First-principles data

1. LaGd3Mo6O24 [P1]: r²SCAN shear modulus μ 30 GPa, elastic modulus 78 GPa